Calculated properties

- ordered inverse spinel Zn₂TiO₄, point defect Mo_Ti, 1 out of 4: PBEsol+DMFT largest lasting moment of a d shell in the paramagnet 1.745 μB, largest instantaneous moment of a d shell 2.125 μB
- Cu₂Cr₃SbSe₈ (space group #166), point defect Vac_Cu[0], 28 atoms/cell: PBEsol+DMFT largest lasting moment of a d shell in the paramagnet 3.211 μB, largest instantaneous moment of a d shell 3.436 μB
- D03 Fe₃Ge: PBEsol+DMFT largest lasting moment of a d shell in the paramagnet 2.352 μB, largest instantaneous moment of a d shell 2.608 μB
- TaFeRu2 (space group P4/mmm): PBEsol+DMFT largest lasting moment of a d shell in the paramagnet 1.331 μB, largest instantaneous moment of a d shell 2.129 μB, mass enhancement of the quasiparticles 2.245
- Co3InN (space group Pm-3m): PBEsol+DMFT largest lasting moment of a d shell in the paramagnet 0.568 μB, largest instantaneous moment of a d shell 1.497 μB, mass enhancement of the quasiparticles 2.163
- CoNiAs (space group #189): PBEsol+DMFT largest lasting moment of a d shell in the paramagnet 0.276 μB, largest instantaneous moment of a d shell 1.433 μB, mass enhancement of the quasiparticles 1.543
- Cu3Au-type MnNi₃, uniaxial strain ∥ [110]: -2%: PBEsol+DMFT largest lasting moment of a d shell in the paramagnet 3.411 μB, largest instantaneous moment of a d shell 3.597 μB
- TaPd₂ (space group #63): PBEsol+DMFT largest lasting moment of a d shell in the paramagnet 0.013 μB, largest instantaneous moment of a d shell 0.815 μB, mass enhancement of the quasiparticles 1.013
- L10 FePt, external pressure of 8 GPa: PBEsol+DMFT largest lasting moment of a d shell in the paramagnet 2.415 μB, largest instantaneous moment of a d shell 2.709 μB
- FeWO₄Cl (space group #129), nanosheet, 2L: PBEsol+DMFT (remark: not the ground state) largest lasting moment of a d shell in the paramagnet 4.675 μB, largest instantaneous moment of a d shell 4.707 μB
- Pd₃Ni₂AgIn₂ (space group #160): PBEsol+DMFT largest lasting moment of a d shell in the paramagnet 0.491 μB, largest instantaneous moment of a d shell 1.026 μB, mass enhancement of the quasiparticles 2.293
- SrRuFeO6 (space group P-31c): PBEsol+DMFT largest lasting moment of a d shell in the paramagnet 2.869 μB, largest instantaneous moment of a d shell 3.118 μB
- LaRuMnSi₂ (space group #5): PBEsol+DMFT largest lasting moment of a d shell in the paramagnet 2.953 μB, largest instantaneous moment of a d shell 3.255 μB
- FeNi₂Ge (space group #225): PBEsol+DMFT largest lasting moment of a d shell in the paramagnet 2.454 μB, largest instantaneous moment of a d shell 2.662 μB
- Hf3VS2Se6 (space group Cm): PBEsol+DMFT largest lasting moment of a d shell in the paramagnet 1.262 μB, largest instantaneous moment of a d shell 2.008 μB
- Ba₂IrCuO₆ (space group #87): PBEsol+DMFT largest lasting moment of a d shell in the paramagnet 0.843 μB, largest instantaneous moment of a d shell 0.960 μB
- Mn₂IrCo₂PtAl₂ (space group #115): PBEsol+DMFT largest lasting moment of a d shell in the paramagnet 3.630 μB, largest instantaneous moment of a d shell 3.781 μB
- MgCu₂SiS₄ (space group #31), point defect Mn_Cu, 1 out of 8: PBEsol+DMFT largest lasting moment of a d shell in the paramagnet 3.822 μB, largest instantaneous moment of a d shell 3.868 μB
- NbFe4Pd (space group F-43m): PBEsol+DMFT largest lasting moment of a d shell in the paramagnet 1.425 μB, largest instantaneous moment of a d shell 2.213 μB, mass enhancement of the quasiparticles 3.311
- Zr3Pd2Ni2Bi2P2 (space group Pm): PBEsol+DMFT largest lasting moment of a d shell in the paramagnet 0.039 μB, largest instantaneous moment of a d shell 0.977 μB, mass enhancement of the quasiparticles 1.073
- BaScCoO₆ (space group #149), at the lattice parameters of BaScIrO₆: PBEsol+DMFT largest lasting moment of a d shell in the paramagnet 2.015 μB, largest instantaneous moment of a d shell 2.497 μB
- TaCrP (space group #157): PBEsol+DMFT largest lasting moment of a d shell in the paramagnet 0.415 μB, largest instantaneous moment of a d shell 1.947 μB
- Mn3Ga (space group P63/mmc), at 4 GPa: PBEsol+DMFT (remark: not the ground state) largest lasting moment of a d shell in the paramagnet 1.367 μB, largest instantaneous moment of a d shell 2.357 μB, mass enhancement of the quasiparticles 3.074
- V2MoGe2 (space group P4/mbm): PBEsol+DMFT largest lasting moment of a d shell in the paramagnet 0.330 μB, largest instantaneous moment of a d shell 1.908 μB, mass enhancement of the quasiparticles 1.317